Ca2TaZrO6 (R3, rhombohedral); OFR2; electronic density of states near the Fermi level (within about 0.2 eV) 0.295 states/eV per atom
La2Au5Al8Si2 (Cmmm, orthorhombic); r2SCAN; real part of the relative permittivity at 633 nm -2.9; ε″(633 nm) 9.4
L12 LiAu3; r2SCAN; ω_p 6.65 eV; Fermi-surface rms average of v_F 9.46 ×10⁵ m/s; ρ_0λ product 12.0 ×10⁻¹⁶ Ω m²
CsScS2 (R-3m, rhombohedral); evGW0@r²SCAN; calculated E_g (direct) 4.331 eV
HfZrMoCu (F-43m, cubic); r2SCAN; C_abs/V of a small sphere in water (400–700 nm) 15 μm²/μm³; C_abs/V of a small sphere in water (700–1350 nm) 3.6 μm²/μm³
PrDyYb2S6 (P2_1/m, monoclinic); r²SCAN+rVV10; N(E_F) 0.48 per eV per atom
NaMnPdO4 (Imma); r²SCAN+U shifted to the HSE06 gap; refractive index along the a axis at 589 nm 2.49; refractive index for 589 nm light polarised parallel to the b-axis 2.73; refractive index n in the crystallographic c direction at λ = 589 nm 2.44
VMoCoPt (Pmmm, orthorhombic); r2SCAN; imaginary part of the interband dielectric function at 0.5 eV 64; imaginary part of the interband dielectric function at 0.75 eV 64; imaginary part of the interband dielectric function at 1 eV 62; imaginary part of the interband dielectric function at 1.25 eV 49; imaginary part of the interband dielectric function at 1.5 eV 42; imaginary part of the interband dielectric function at 2 eV 33
Y2Pd5Zn5 (Pmmm, orthorhombic); r2SCAN; mean Y Bader volume 16.0 Å^3; mean Pd Bader volume 19.5 Å^3; mean Zn Bader volume 15.0 Å^3
Mg5TiAu6 (Immm); r2SCAN; titanium site moment 0.33 Bohr magnetons
rhombohedral erbium oxyfluoride, temperature: 600 K; r2SCAN; median MFP of heat-carrying phonons 8.7 nm; median speed of heat-carrying phonons 2.8 km/s; median relaxation time of heat-carrying phonons 3.1 ps
NiPd2Zn9 (P-1); r2SCAN; Pd quadrupolar coupling magnitude 61.8 MHz; highest ν_NQR(Pd) 17.6 MHz
Y2Ni3PdP4 (P-4m2, tetragonal); r2SCAN; spectral reflectance R(λ) at 450 nm 50 %; spectral reflectance R(λ) at 550 nm 48 %; spectral reflectance R(λ) at 633 nm 49 %; spectral reflectance R(λ) at 650 nm 50 %
SrMg2InSn (I4mm, tetragonal); HSE06; single-crystal elastic constant C33 93.50 GPa; single-crystal elastic constant C44 33.36 GPa; Poisson's ratio ν_H in the Hill approximation 0.202; polycrystalline longitudinal sound velocity 4.293 km/s; transverse wave speed c_T in a polycrystalline solid 2.623 km/s; Debye temperature (elastic) 283.8 K
beryllium (P6_3/mmc, hexagonal); SCAN; orientation-averaged shear modulus G 165 GPa; isotropic Young's modulus 344 GPa; ν_iso 0.0420; single-crystal elastic constant C11 322 GPa; single-crystal elastic constant C12 26.1 GPa; single-crystal elastic constant C13 11.9 GPa [measured: shear modulus = 144.8 GPa, Young's modulus = 300 GPa (hcp), Poisson's ratio = 0.05 (hexagonal), C11 = 292 GPa (hexagonal, single crystal, 298 K, adiabatic), C12 = 26.7 GPa (hcp, single crystal), C13 = 14 GPa (single crystal, 298 K, adiabatic)]
Hf2Zr2Se7Te (Pm, monoclinic), -0.75% [100] uniaxial strain; r²SCAN+D3(BJ); cell volume per atom 26 Å3/atom
gallium nitride, vanadium replacing gallium; the study of a defect in HSE06 (with r²SCAN's lattice and size correction); HSE06 donor ionization energy 1.45 eV; HSE06 ionization energy of the deepest defect level, measured from the nearer band edge 1.45 eV
RuO2 (101) [P4_2/mnm]/Sr2ZnN2 (110) [I4/mmm] interface; r²SCAN+rVV10 (remark: this method failed a lab check: work of separation); work of separation W_sep 1.67 J m-2
LaYSeS (R3m), (11-20) surface, 12.1 Å film; PBEsol; workfunction 2.5 eV
Ca2InGaTe5 (Cmc2_1, orthorhombic); r²SCAN+rVV10; m_e* along c 0.46 m₀; electron effective mass along [100] 0.87 m₀; effective mass of electrons along the crystallographic b axis 1.3 m₀
LaBi2Cu2O4Te2 (I4/mmm, tetragonal); r²SCAN+rVV10; bare intraband plasma frequency ħω_p 2.53 eV; lowest of the three principal unscreened plasma energies 0.37 eV; lowest volume plasmon energy E_p 1.37 eV; energy width of the transparent range above the plasmon 0.36 eV; solar absorptance of an opaque sample 69 %; VLT (10 nm film) 60 %
LaPt4Zn (F-43m, cubic); r2SCAN; electronic density of states near the Fermi level (within about 0.4 eV) 0.375 states/eV per atom
NbNi5 (F-43m, cubic); r2SCAN (remark: without LO-TO splitting); highest optical phonon frequency at Γ 453 cm^-1
Co5Al4Si (P4/mmm, tetragonal); r2SCAN; formation energy from the elements -0.5 eV per atom